Computed values

Within r2SCAN+rVV10, Br₆CdRb₄ (space group R3̄c) is found to have a Brillouin figure (n⁷p²/ρv)_max of 166.4 10⁻⁹ m² s/kg, a mean refractive index change per unit pressure of 30.05 10⁻³ per GPa, a largest stress-optical coefficient of 3.9 per TPa and a maximum M2 (longitudinal acoustic mode) of 15.84 10⁻¹⁵ s³/kg. PtRu₂ (space group P3̄m1) was studied in DFT-r2SCAN, where its resistivity ρ at 300 K equals 10.1 μΩ-cm.